DyYN2 in P4/mmm | DFT-PBEsol | volume of the conventional unit cell 56.63 Å³ | number of atoms in the cell 4 | volume per atom 14.16 Å³